[MACE-MPA-0 (machine-learned potential)] VPtAl [P6_3/mmc, #194]: elastic constant C44 = 15.98 GPa, Poisson's ratio (Hill average) = 0.393, longitudinal speed of sound in a polycrystal = 4.413 km/s, transverse speed of sound in a polycrystal = 1.855 km/s, elastic Debye temperature = 256.3 K
[r²SCAN+rVV10] sphalerite ZnSe: calculated Kane energy of the transition across the least direct gap = 13.21 eV
[r²SCAN+rVV10] C18H18O6Zn [C2]: shear modulus = 6.9 GPa, Young's modulus = 17.9 GPa, Poisson ratio = 0.30, density = 1.67 g/cm³, hydrostatic bulk modulus = 14.2 GPa, universal anisotropy index = 2.4
[HSE06 hybrid DFT] InVO4-I: calculated band gap = 4.53 eV